Simulation summary

| compound | space group | functional | cell volume V (6 atoms) [Å³] |
|---|---|---|---|
| ReAlSn | I4mm | PET-OMat-S (machine-learned potential) | 100.6 |